First-principles data

* Cu2Al2Se3S (space group C2), Sb on Se's site: the study of a defect (r2SCAN, against HSE06's band edges) defect formation energy E$_{f}$ (E$_{F}$ at midgap, most favorable chemical potentials) 1.41 eV
* MgZr$_{3}$ (space group #139), biaxial ε$_{∥}$ = -1.5%, (001) plane: r²SCAN (remark: doubtful: the average over energy may be far from the value at the Fermi level itself, and can even change the other way) electronic density of states near the Fermi level (within about 0.2 eV) 0.778 states/eV per atom
* RbCdAs (space group #129): SevenNet-0 (machine-learned potential) lowest optical phonon frequency at Γ (imaginary shown as negative) 46.16 cm-1
* PtB (space group I4/mmm): HSE06 lowest optical phonon frequency at Γ (imaginary shown as negative) 118.1 cm-1